compound & space group & system & method & remark & result \\
\hline
Rb2Cu2ThSe4 & C2/m & - & r2SCAN+rVV10 & - & m$_{h}$* along b 0.39 m_e; a-axis hole effective mass 2.8 m_e \\
NaK$_{2}$HTe & P4/mmm & - & r2SCAN+rVV10 & - & energy above hull (E$_{hull}$) 46 meV per atom; cohesive energy of the solid 2.38 eV/atom; crystallographic density D$_{x}$ 2.82 g/cm^3; DFT+SOC formation energy -0.814 eV/atom \\
GaNiCaSr & R3m & - & r2SCAN+rVV10 & - & principal EFG component V$_{zz}$ at the Sr site -2.46 ×10²¹ V/m²; Sr-site field-gradient asymmetry parameter 0.00; modulus of the strontium nuclear quadrupole coupling e²Qq/h 18.1 MHz; Sr NQR frequency ν$_{NQR}$ (highest line) 3.02 MHz; principal EFG component V$_{zz}$ at the Ca site 0.22 ×10²¹ V/m²; Ca-site field-gradient asymmetry parameter 0.00 \\
SnCdAsSb & R3m & - & r2SCAN+SOC & - & electronic DOS in a window of about ±0.2 eV centered on the Fermi energy 0.039 states/eV per atom \\
Ba$_{2}$OTe & P4/nmm & N$_{\mathrm{Te}}$ defect & r2SCAN+rVV10 with HSE06 band edges & - & number of unpaired electrons in the +1 charge state 2; number of unpaired electrons in the 0 charge state 1; number of unpaired electrons in the -1 charge state 0.00 \\
Sn$_{3}$Ir$_{2}$RhMg$_{3}$ & P-62m & - & DFT (r2SCAN) & - & principal EFG component V$_{zz}$ at the Sn site 14.2 ×10²¹ V/m²; Sn-site field-gradient asymmetry parameter 0.32 \\
a-HfO$_{2}$-TiO$_{2}$-ZrO$_{2}$ (molar ratio 51:39:10) & - & - & r2SCAN+rVV10 & a learned potential made the glass; this method failed its lab check; its conductivities tend to be low & κ$_{AF}$ at 100 K 0.401 W/(m·K); κ$_{AF}$ at 150 K 0.576 W/(m·K); κ$_{AF}$ at 200 K 0.711 W/(m·K); κ$_{AF}$ at 250 K 0.811 W/(m·K); κ$_{AF}$ at 400 K 0.978 W/(m·K); κ$_{AF}$ at 500 K 1.03 W/(m·K) \\
Sn$_{4}$Bi$_{2}$Se$_{7}$ & C2/m & - & r2SCAN with spin–orbit coupling & The undoped crystal's own electrons and holes change the coefficient by 10 μV/K or more up to 10²⁰ per cm³ at 300 K, up to 10²⁰ at 600 K and up to 10²¹ at 900 K, and the second set's often at heavier doping and lower temperature too. Those values, of which some even have their sign reversed, hang on the overlap, and on giving electrons and holes the same relaxation time. r2SCAN can close a real gap. HSE06 gives these bands no gap & thermopower S at 300 K (undoped, direction of third-highest electrical conductivity) 42 μV/K; thermopower S at 600 K (undoped, direction of third-highest electrical conductivity) 35 μV/K; thermopower S at 900 K (undoped, direction of third-highest electrical conductivity) 39 μV/K \\
BiMn$_{2}$Na$_{3}$O$_{6}$ & C2/m & at 5 GPa & PBE0-1/3 & - & magnetic moment 0.0 Bohr magnetons per atom \\
MoW$_{4}$Ta$_{2}$ & R-3m & uniaxially strained by +1.6% along [0001] & EAM (force field) & - & lowest q = 0 optical phonon frequency ν$_{opt}$ (minus sign if imaginary) 115.0 cm-1 \\
Rb$_{2}$GeBr$_{2}$I$_{2}$ & I4/mmm & -1% isotropic strain within the (001) plane & DFT (PBEsol) & - & calculated minimum vertical band gap 0.956 eV \\
HfSc$_{2}$Cs$_{2}$Te$_{6}$ & C2/m & - & r2SCAN+rVV10 & - & number of electrons in occupied 5p states per Cs atom 6.0; occupied Cs 5p band center relative to the valence band maximum -9.34 eV; number of electrons in occupied 3d states per Sc atom 1.7; number of electrons in occupied 5d states per Hf atom 2.7; number of electrons in occupied 5s states per Te atom 1.8; occupied Te 5s band center relative to the valence band maximum -10.85 eV \\
BaSr3Ni4Si4 & I4mm & +2.25% biaxial strain in the (100) plane, other dimensions held & optPBE-vdW & - & electronic DOS in a window of about ±0.4 eV centered on the Fermi energy 0.728 states/eV per atom; E(ε) − E(0) 4.998 meV per atom; average of the two in-plane principal stresses (tension taken as positive) 1.446 GPa \\
Cr$_{3}$Mg$_{2}$LuS$_{8}$ & R-3m & - & DFT (r2SCAN) & - & calculated bandgap 1.8 eV \\
PuSr$_{3}$Ba$_{3}$O$_{8}$ & R-3m & - & hybrid DFT (HSE06) & - & calculated bandgap 3.1 eV \\
Ta$_{3}$TiC$_{2}$P$_{2}$ & P3m1 & - & MACE-MPA-0 (machine-learned potential) & - & elastic tensor component C$_{44}$ 170.8 GPa; ν$_{VRH}$ 0.264; isotropic aggregate V$_{P}$ 6.372 km s⁻¹; transverse wave speed c$_{T}$ in a polycrystalline solid 3.607 km s⁻¹; Θ$_{D}$ (elastic) 506.6 K \\